[linear response in PBEsol] LuZrTcBe [No. 99]: electron-phonon coupling λ = 0.50
[linear response in PBEsol] Hf2Ta3Re [R-3m]: electron-phonon coupling λ = 0.54
[linear response in PBEsol] RbK₇ZnSn [No. 156]: electron-phonon coupling λ = 0.14
[linear response in PBEsol] LiPb₃ [No. 221]: electron-phonon coupling λ = 1.07
[linear response in PBEsol] Ra₃Au [No. 164]: electron-phonon coupling λ = 0.37
[linear response in PBEsol] LuAgBi₂ [No. 129]: electron-phonon coupling λ = 0.36
[linear response in PBEsol] Nb2CN [R-3m]: electron-phonon coupling λ = 0.73
[linear response in PBEsol] SrCaPd₂H₄ [No. 123]: electron-phonon coupling λ = 0.35
[linear response in PBEsol] LuThS2 [R-3m]: electron-phonon coupling λ = 0.31
[linear response in PBEsol] Ca₂ZnSi₃ [No. 44]: electron-phonon coupling λ = 0.42
[linear response in PBEsol] ThMg₂ [No. 227]: electron-phonon coupling λ = 0.62
[linear response in PBEsol] Sr2Hg [I4/mmm]: electron-phonon coupling λ = 0.26